Computed values

## SiS2 (P42/mnm, no. 136)
WC results
volume of the unit cell (6 atoms): 103.5 Å³

## InWN3 (R3c, no. 161)
SevenNet-0 (machine-learned potential) results
volume of the unit cell (hexagonal axes): 366.3 Å³
number of atoms in the cell: 30

## Ti2RuRh9 (P4/mmm)
r²SCAN results
volume of the unit cell: 166.3 Å³
number of formula units Z: 1
volume per atom: 13.86 Å³

## In2Al4N5Sb (P3m1, no. 156)
PET-OMAD-S (machine-learned potential) results
volume of the unit cell (12 atoms): 172.3 Å³

## Ru7Al (P-6m2, no. 187)
PBEsol results
volume of the unit cell (8 atoms): 107.0 Å³

## Co2Ag2Al3 (Cm)
EAM (force field) results
remark: doubtful: it relaxed to a cell whose proportions differ from the given one's by over 8%
volume of the unit cell (Z = 2): 212.4 Å³

## LiNb2Cl6 (C2/m, no. 12)
r2SCAN+rVV10 results
volume of the unit cell (18 atoms): 375.7 Å³
volume per atom: 20.87 Å³

## Mg3Zn2Cu (Cmmm, no. 65)
r²SCAN results
volume of the unit cell: 198.5 Å³
number of atoms in the cell: 12

## zinc-blende HgTe
r2SCAN+rVV10 results
volume of the unit cell (Z = 4): 277.9 Å³
volume per atom: 34.74 Å³

## RbLaZn2Sb2O (P4/nmm, no. 129)
r2SCAN+rVV10 results
volume of the unit cell: 342.3 Å³
number of atoms in the cell: 14

## Ti2CN (R-3m, no. 166)
LDA results
volume of the unit cell (hexagonal axes): 112.6 Å³
number of formula units Z: 3

## Ca5As2Te (I4/mcm)
PBE results
volume of the unit cell (Z = 4): 922.6 Å³

## NaAuTe (Pnma, no. 62)
r²SCAN results
volume of the unit cell (Z = 4): 353.0 Å³

## KInW2O8 (P-3m1)
r²SCAN results
volume of the unit cell (Z = 1): 213.6 Å³
volume per atom: 17.80 Å³

## AuCd-type MoIr
PBEsol results
volume of the unit cell (4 atoms): 58.16 Å³

## Tl3MnO6 (R-3, no. 148)
HSE06 results
volume of the unit cell (hexagonal axes): 815.4 Å³
number of atoms in the cell: 60

## ZnSiPAs (I212121, no. 24)
PBE results
volume of the unit cell: 331.9 Å³
number of atoms in the cell: 16

## C12H8CuN10 (P21/c, no. 14)
r2SCAN+rVV10 results
volume of the unit cell (62 atoms): 678.9 Å³

## Rb2PtS2 (Immm, no. 71)
r²SCAN results
volume of the unit cell: 264.3 Å³
number of atoms in the cell: 10
volume per atom: 26.43 Å³

## Ta3Pb (Cmmm, no. 65)
SevenNet-0 (machine-learned potential) results
remark: doubtful
volume of the unit cell (Z = 2): 154.4 Å³

## YMnCo4 (P63/mmc)
r²SCAN results
volume of the unit cell: 171.5 Å³
number of formula units Z: 2

## TiW2B6 (R-3m, no. 166)
r²SCAN results
volume of the unit cell (hexagonal axes): 240.3 Å³
number of atoms in the cell: 27

## Co2Ga2S5 (P63/mmc)
r2SCAN+rVV10 results
volume of the unit cell (18 atoms): 315.8 Å³

## Lu3Co2Zn (P4/mmm, no. 123)
HSE06 results
remark: doubtful
volume of the unit cell (6 atoms): 119.8 Å³
volume per atom: 19.97 Å³